1. ThTiN₂ [No. 59]: r2SCAN meta-GGA volume of the unit cell 107.8 Å³, number of atoms in the cell 8
2. CoNi₃Cu₂ [No. 99]: r2SCAN meta-GGA volume of the unit cell 65.17 Å³, number of formula units Z 1, volume per atom 10.86 Å³
3. V₄SiC₂As [No. 187]: r2SCAN meta-GGA volume of the unit cell (8 atoms) 92.08 Å³
4. ScPtBi [No. 216]: r2SCAN meta-GGA volume of the unit cell (12 atoms) 273.0 Å³
5. normal spinel magnesium orthostannate: AM05 volume of the unit cell (Z = 8) 649.4 Å³, volume per atom 11.60 Å³
6. CsDyZnTe₃ [No. 63]: AM05 volume of the unit cell 867.8 Å³, number of atoms in the cell 24
7. sodium tetrathiotantalate [No. 36]: DFT (PBE) volume of the unit cell (32 atoms) 766.1 Å³, volume per atom 23.94 Å³
8. FeTiI₄ [No. 164]: r2SCAN+U+rVV10 volume of the unit cell (Z = 1) 200.0 Å³, volume per atom 33.33 Å³